Simulation summary

Within r2SCAN+U, the mullite-type YMn2O5 (100) surface (terminated by O over O and Y, from the bulk band edges) is found to have a surface ionization energy of 5.77 eV.
MgZn3Se4 (magnesium zinc selenide) (space group P-43m) was studied in PBEsol, where its bulk modulus equals 60 GPa.